Simulation summary

AgF3Pd [Imma, No. 74] by r²SCAN → total magnetic moment 0.00 μB per formula unit
FeB-type BMn [Pnma, No. 62] by PBEsol+SOC → total magnetic moment 1.75 μB per formula unit
GeNiSr6 [P3m1, No. 156] by r²SCAN → total magnetic moment 0.47 μB per formula unit
Nb4VGeB2 [I4/mcm] by r²SCAN → total magnetic moment 0.00 μB per formula unit
BrI2Rh [C2/m, No. 12] by r2SCAN+rVV10 → total magnetic moment 0.00 μB per formula unit
α-LiGaO2 [R-3m] by r²SCAN → total magnetic moment 0.00 μB per formula unit
Y3RuAl3Si2 [P-62m] by r²SCAN → total magnetic moment 0.00 μB per formula unit
BaNi2O8Sb2 [R3, No. 146] by TPSS → total magnetic moment 0.00 μB per formula unit
CoSc2Zr [Imm2, No. 44] by r²SCAN → total magnetic moment 0.00 μB per formula unit
AgBiF7 [Imma, No. 74] by r2SCAN+rVV10 → total magnetic moment 0.00 μB per formula unit
In3La4 [R-3, No. 148] by r²SCAN → total magnetic moment 0.00 μB per formula unit
Ba2OsP2 [I4/mmm, No. 139] by r²SCAN → total magnetic moment 0.33 μB per formula unit
GaN4SbZn2 [Pc, No. 7] by r2SCAN+D4 → total magnetic moment 0.00 μB per formula unit
Cu2O3Sr [Cmmm, No. 65] by r²SCAN → total magnetic moment 0.00 μB per formula unit
AuLi4Mn [Cmmm, No. 65] by r²SCAN (remark: not the ground state) → total magnetic moment 0.00 μB per formula unit
CaCs3InSn3 [Pnma, No. 62] by r²SCAN → total magnetic moment 0.00 μB per formula unit
Ba2GeSe [Cmcm] by r2SCAN+rVV10 → total magnetic moment 0.00 μB per formula unit
Co15Ge16InMg16 [I-42m, No. 121] by r²SCAN (remark: the magnetic order is undecided) → total magnetic moment 0.00 μB per formula unit
B2CsIr2 [I4/mmm, No. 139] by r2SCAN+rVV10 → total magnetic moment 0.00 μB per formula unit
AlFeMnV [F-43m, No. 216] by MS-PBEl (remark: doubtful) → total magnetic moment 1.0 μB per formula unit
BrCl2Ni [P2/m, No. 10] by r2SCAN+rVV10 (remark: the magnetic order is undecided) → total magnetic moment 2.0 μB per formula unit
Hf2Ta2NbC5 [R3m] by r²SCAN → total magnetic moment 0.00 μB per formula unit
C2La2Mn17 [C2/m, No. 12] by PBE (remark: another spin order may be lower) → total magnetic moment 5.2 μB per formula unit
L10 CoPt [P4/mmm, No. 123] by r²SCAN → total magnetic moment 2.45 μB per formula unit